{"formula": "Th3P4-type Nd3Te4", "xc": "r²SCAN+rVV10", "Poisson ratio": 0.36, "density [g/cm³]": 7.30, "hydrostatic bulk modulus [GPa]": 63.0, "expt.": "density = 7.41 g/cm³ (cubic, theoretical density)"}